Simulation summary

At the DFT (r2SCAN) level, Ca2RhC2 (P-3m1) shows a volume of the unit cell of 91.25 Å³ and a number of atoms in the cell of 5.
According to DFT (r2SCAN), Ca3Pt4Ga2 (C2/m) has a cell volume V of 377.2 Å³ and a number of formula units Z of 2.
At the MS-PBEl level, SnZnTl2Se4 (I-42m) shows a cell volume V (Z = 2) of 458.3 Å³ and a volume per atom of 28.64 Å³.
At the r2SCAN+rVV10 level, GeSe2 (germanium diselenide) (Ibam) shows a volume of the unit cell of 348.5 Å³ and a number of atoms in the cell of 12.